crystal; symmetry; theory; result
tetragonal intermetallic RuRh₃Sn₈; P422; TM; "volume of the conventional unit cell 231.2 Å³; number of atoms in the cell 12"
orthorhombic K₂Se₃ (potassium selenide); Cmc2₁; r2SCAN+rVV10; "cell volume V 597.2 Å³; number of formula units Z 4; volume per atom 29.86 Å³"
TiAg8; I4/mmm; EAM (force field); "cell volume 309.9 Å³; number of atoms in the cell 18; volume per atom 17.22 Å³"
orthorhombic intermetallic Ti₂TaAl₃; Cmmm; DFT-r2SCAN; "unit-cell volume 193.9 Å³; number of atoms in the cell 12; volume per atom 16.15 Å³"
monoclinic Li₄CoRuO₆ (lithium cobalt ruthenium oxide); C2; DFT-r2SCAN; "cell volume 202.8 Å³; number of atoms in the cell 24"
tetragonal K₂PdCl₄ (potassium palladium chloride); P4/mmm; DFT-PBEsol; "unit-cell volume 199.7 Å³; number of formula units Z 1"
orthorhombic Sn₃WO₈ (tin tungsten oxide); Immm; DFT-PBEsol; volume of the conventional unit cell (24 atoms) 295.4 Å³
Fe3Ge; Pm-3m; DFT-PBE; "cell volume V 48.23 Å³; number of formula units Z 1; volume per atom 12.06 Å³"